Calculations on GaAlNp (P6/mmm) with optB86b-vdW (remark: another spin order may be lower) yield a net magnetisation of 3.40 μB per formula unit.
With r2SCAN meta-GGA, we obtain for Mn10CuN8 (C2/m) a net magnetisation of 0.00 μB per formula unit.